First-principles data

Calculations on FeNi$_3$Ga$_2$ (P$\bar{3}$m1, #164) with DFT (r2SCAN) yield a resistivity–mean free path product along the worst axis of 17.1 ×10⁻¹⁶ Ω m².